According to LDA, Al2SSeTe [P1, triclinic] (62% unlike-species pairs, P1 ordering) (remark: doubtful: it includes the strain energy of another functional's geometry) has a relative energy E_rel (reference: Cm ordering) of -11.48 meV per atom.